DFT-r2SCAN predicts that Cu3O4P (P-3m1) has a heat of formation of -1.3 eV atom⁻¹.

r²SCAN+rVV10 with HSE06 band edges gives a zinc interstitial (Zn(i)) in CdSe4Zn3 (Amm2) (remark: further charges may be stable) a (+2/0) charge transition level above the VBM of 1.92 eV and a (+2/0) charge transition level below the CBM of 0.11 eV.

DFT-r2SCAN gives CaAg6Sn6 (Immm) a L* (CIELAB colour) of 87, a CIELAB a* of -1, a CIELAB yellow-blue coordinate b* of 2 and a C* (CIELAB color) of 2.

r²SCAN+rVV10 predicts that Bi2Mg (C2/m) has a dNN(Mg–Bi) of 3.06 Å and a nearest-neighbour spacing d(Bi–Bi) of 3.15 Å.

DFT-r2SCAN gives Ru4SnZr3 (R-3m) an average atomic basin volume of zirconium from Bader analysis of 12.6 Å3, an average atomic basin volume of ruthenium from Bader analysis of 20.2 Å3 and an average atomic basin volume of tin from Bader analysis of 17.5 Å3.

DFT-r2SCAN gives Hf6CuSb2 (P-62m) a ρ × λ (worst axis) of 63.1 ×10⁻¹⁶ Ω m².

DFT-r2SCAN gives LuO2Sc (R-3m) a mean net atomic charge of Lu from Bader analysis of 2.16 e, a mean net atomic charge of Sc from Bader analysis of 0.81 e and a mean net atomic charge of O from Bader analysis of -1.49 e.

DFT-r2SCAN predicts that As2O7Sn (P2_1/c) has a single-crystal elastic constant C46 of 8.7 GPa.

DFT-r2SCAN gives Au2LaY (P4/mmm) a theoretical band gap with SOC of 0.00 eV.

DFT-r2SCAN predicts that AgInSr2 (Fm-3m) has a ħω_p of 4.36 eV, an rms Fermi velocity ⟨v_F²⟩^(1/2) of 5.57 ×10⁵ m/s and a ρ0λ product of 15.3 ×10⁻¹⁶ Ω m².

r²SCAN+rVV10 predicts that a chemically disordered alloy of MoSeS (P6_3/mmc) has a mixing enthalpy of 2.4 meV/atom, a regular solution parameter Ω of 0.014 eV per shared site, a calculated density of 5.89 g/cc and a unit-cell volume increase over the Vegard value of 0.6 %.

PBEsol, at the ground state's structure gives Rb3GdSc2O6 (P63/mcm) an estimated depth of the Ce³⁺ 5d level below the conduction band edge of 0.36 eV.

r²SCAN+DMFT at 600 K with a fixed double counting, paramagnetic gives Co2CuGaInNiTi2 (Pmm2) (double counting: fixed, bands: r2scan, kelvin: 600) a band gap of the paramagnetic state from DMFT of 0.0 eV, a maximum single-axis long-lived local moment of the paramagnetic phase from DMFT of 0.56 μB and a largest unscreened (instantaneous) local moment along one axis within DMFT of 1.58 μB.

r²SCAN+U predicts that brannerite-type MnO6V2 (C2/m) has an rms vibrational amplitude of manganese along a single axis at T = 0 K of 0.047 Å, an rms vibrational amplitude of vanadium along a single axis at T = 0 K of 0.038 Å and an rms vibrational amplitude of oxygen along a single axis at T = 0 K of 0.059 Å.

DFT-r2SCAN predicts that Sc14TiZr (Amm2) has a magnetization of 0.22 T and a spin polarization at EF of -2 %.

HSE06, of the electrons alone, at long wavelengths predicts that AgF6LuRb2 (P2_1/c) has a birefringence of 0.001 and an index of refraction of 1.461.